Computed values

- Pt$_3$Pd$_2$Nb (P2$_1$/m, No. 11): r²SCAN color coordinate L* 84, colour parameter a* 0.00, CIELAB b* (+ yellow, − blue) 1, C* 1
- RhPtO$_4$ (I4$_1$md, No. 109): r²SCAN volume magnetization μ$_{0M}$ 0.16 T, spin polarization at E$_F$ -33 %
- GeSiS$_4$ (I$\bar{4}$, No. 82), T/K = 300: r²SCAN κ$_L$ ∥ a (within one 100 nm grain) 5.3 W m-1 K-1, b-axis lattice thermal conductivity of a single 100 nm grain 5.3 W m-1 K-1, single-grain lattice thermal conductivity κ$_l$ (c axis, 100 nm grain) 6.2 W m-1 K-1
- In$_3$Tl$_2$I$_5$ (C2/m, No. 12): r2SCAN+rVV10 stiffness coefficient c$_{46}$ -7.6 GPa
- cubic ZnSe(110) with a cubic CsPbF$_3$(110) overlayer: r2SCAN+rVV10 with HSE06 band edges valence band offset of CsPbF$_3$ with respect to ZnSe -0.34 eV
- V$_2$TaC$_2$ (R$\bar{3}$m, No. 166), O interstitial: r²SCAN effective volume of one added oxygen atom 3.7 Å3, Δμ$_{tot}$ of the cell upon incorporation of a single O atom 0.00 μB
- purple plague (Al$_2$Au), +2.4% (001) biaxial strain, out-of-plane dimension fixed: EAM (force field) frequency of the lowest Γ-point optical mode (negative values denote imaginary frequencies) 144.8 1/cm
- δ-AuSn (P63/mmc): Eliashberg theory (on r2SCAN's linear response, with PBEsol's spin-orbit correction) λ × mean-squared phonon energy from r2SCAN (SOC correction included, if any) 43 meV², ω$_{log}$ (r2SCAN, with any SOC correction) 6.8 meV
- WCaO$_4$ (Cmc2$_1$, No. 36): r2SCAN shifted to the HSE06 gap n$_∞$ 2.16, high-frequency relative permittivity 4.68, real part of the complex refractive index at 589 nm 2.24, birefringence Δn at long wavelengths 0.050, refractive-index anisotropy at 589 nm 0.061, Abbe number 20 [lab value: WCaO4 (scheelite, I41/a): refractive index = 1.918 (at 589 nm), electronic permittivity = 3.75 (along c), size of the birefringence = 0.016 (at 589 nm, natural)]
- crystalline HfYN$_2$ on Al$_2$O$_3$: r2SCAN with HSE06 band edges (remark: a learned potential made the glass; doubtful) E$_F$ − E$_v$ at the interface 5.264 eV
- YSeO$_3$F (P2$_1$/c, No. 14): r²SCAN static relative permittivity 10.5
- RbZnH$_2$Se$_2$O$_6$Cl (P2/c, No. 13): r²SCAN Pugh's ductility index (B/G) 2.11, speed of longitudinal sound waves 3.53 km s⁻¹, transverse speed of sound 1.90 km s⁻¹, average sound speed v$_{avg}$ 2.12 km s⁻¹, θ$_D$ 251 K, κ$_{ph}$,min 0.64 W m-1 K-1
- trirutile-type MgBi$_2$O$_6$, Li-for-Mg substitution, μ$_i$ fixed by the host's decomposition phases: r2SCAN with HSE06 band edges (remark: further charges may be stable) charge-state -1 formation energy (E$_F$ at the VB maximum) 2.76 eV
- Lu3TlC (Pm-3m), electrons: r2SCAN + SOC (remark: The undoped crystal's own electrons and holes change the coefficient by 10 μV/K or more up to 10²⁰ per cm³ at 300 K, up to 10²⁰ at 600 K and up to 10²¹ at 900 K, and the second set's often at heavier doping and lower temperature too. Those values hang on the overlap, and on giving electrons and holes the same relaxation time. r2SCAN can close a real gap. HSE06 gives these bands no gap) 900 K Seebeck coefficient when doped to 1e+18 carriers per cubic centimeter -37 μV K⁻¹, 900 K Seebeck coefficient when doped to 1e+19 carriers per cubic centimeter -39 μV K⁻¹, 900 K Seebeck coefficient when doped to 1e+20 carriers per cubic centimeter -59 μV K⁻¹, 900 K Seebeck coefficient when doped to 1e+21 carriers per cubic centimeter -83 μV K⁻¹
- cubic LiBr(100) with a spinel MgSc$_2$S$_4$(100) overlayer: r2SCAN+rVV10 with HSE06 band edges valence band offset of MgSc$_2$S$_4$ with respect to LiBr 0.956 eV, conduction band offset of MgSc$_2$S$_4$ with respect to LiBr -2.57 eV
- RbIrS2 (R-3m): r²SCAN basal-plane hole effective mass 0.79 m₀, hole effective mass along the c axis 2.1 m₀
- Sn$_5$Ni$_3$Sb (P2/m, No. 10): r²SCAN Ni 3d electron count per atom (filled states) 8.9, DOS-weighted average of E − E$_F$ over occupied Ni 3d states -2.15 eV, Sn 5s electron count per atom (filled states) 1.6, DOS-weighted average of E − E$_F$ over occupied Sn 5s states -7.05 eV, Sn 5p electron count per atom (filled states) 2.5, DOS-weighted average of E − E$_F$ over occupied Sn 5p states -3.12 eV
- U$_2$Gd$_4$O$_{11}$ (C2, No. 5): r2SCAN+U formation energy from the elements -3.72 eV per atom
- Ti5Pb (Cmmm): PET-OMAD-S (machine-learned potential) (remark: without LO-TO splitting) ω$_{max}$(Γ) 249 1/cm
- Al$_2$S$_3$ (I4$_1$/amd, No. 141), N-for-S substitution, 16h position, fractional coordinates 0, 0.01, 0.75, optimal growth conditions for forming this defect: r2SCAN with HSE06 band edges (remark: further charges may be stable) formation energy (E$_F$ = E$_g$/2) 1.27 eV
- Zr$_4$Si$_3$Sb$_5$ (P$\bar{4}$m2, No. 115): r²SCAN R at λ = 450 nm 53 %, R at λ = 550 nm 54 %, R at λ = 633 nm 50 %, R at λ = 650 nm 49 %
- Sc$_6$CN$_2$S$_3$ (C2/m, No. 12): r²SCAN S 3p electron count per atom (filled states) 4.8, DOS-weighted average of E − E$_F$ over occupied S 3p states -4.96 eV
- Rb2ReF7 (C2/c): r²SCAN energy above hull (E$_{hull}$) 17 meV/atom, cohesive energy 4.26 eV per atom, ρ$_{calc}$ 4.91 g/cm3, spin-orbit-corrected formation energy per atom -2.735 eV per atom
- AlGa$_7$Sb$_8$ (F$\bar{4}$3m, No. 216), native Sb interstitial, defect formation energy minimized over growth conditions: r2SCAN+rVV10 with HSE06 band edges formation energy (E$_F$ = E$_g$/2) 3.44 eV